Calculated properties

crystal & space group & functional & result \\
\hline
Ni2Mo2Si3Ge & P4mm & BEEF-vdW & unit cell volume 106.2 Å³; number of formula units Z 1 \\
beta-gallium monosulfide & - & r²SCANh & unit cell volume 179.8 Å³; number of atoms in the cell 8; volume per atom 22.48 Å³ \\